First-principles data

tetragonal HfPd2Al5 (I4/mmm) / r2SCAN / Im ε_inter at ħω = 3 eV 16 / Im ε_inter at ħω = 5 eV 9.3